Simulation summary

MgAt₂ (P4₂/nmc); HSE06+D3 (remark: without LO-TO splitting); highest phonon wavenumber at q = 0 (without LO–TO splitting) 303 cm^-1
AlInZn₄O₇ (P6₃/mmc); PBEsol; atomic volume 11.6 Å³ per atom
K₂N₂SO₅ (Pnma); r2SCAN; effective hole mass parallel to b 6.0 m0; c-axis hole effective mass 9.2 m0; hole effective mass along [100] 26 m0
MgTiIrIn (P4mm); r2SCAN; electronic density of states at the Fermi level N(E_F) 0.14 per eV per atom